crystal & symmetry & method & remark & result \\
\hline
Zr3FeRh2 & P4/mmm & HSE06 & doubtful & unit cell volume 105.7 Å³; number of atoms in the cell 6 \\
Ge$_{3}$Si$_{3}$N$_{8}$ & Imm2, no. 44 & PBE & - & unit cell volume 261.0 Å³; number of formula units Z 2 \\
Mg2NbN3 & C2/m & r2SCAN & - & unit cell volume (24 atoms) 249.8 Å³ \\
Cd3Pt4In & I4/mmm & BEEF-vdW & - & unit cell volume (Z = 2) 289.9 Å³ \\
Ta7Ge & Pm-3 & MS-PBEl & - & unit cell volume (Z = 1) 140.2 Å³ \\
LaO & Fm-3m & PBE & - & unit cell volume 138.0 Å³; number of formula units Z 4 \\
Mn$_{2}$Ni$_{3}$Ge & I4/mmm, no. 139 & PBE & - & unit cell volume (Z = 4) 289.2 Å³; volume per atom 12.05 Å³ \\
half-Heusler LuPtBi & - & PBEsol & - & unit cell volume (12 atoms) 284.6 Å³ \\
Ca2Ge3O8 & C2/m & PBEsol & - & unit cell volume (Z = 2) 302.8 Å³; volume per atom 11.65 Å³ \\
Sc2NH & P3m1 & r²SCAN+rVV10 & - & unit cell volume 48.20 Å³; number of formula units Z 1; volume per atom 12.05 Å³ \\
Mn3ZrS5 & C2/m & r²SCAN+rVV10 & - & unit cell volume 1282 Å³; number of formula units Z 8 \\
MoPt$_{5}$ & Cmmm, no. 65 & EAM (force field) & - & unit cell volume (Z = 2) 182.5 Å³ \\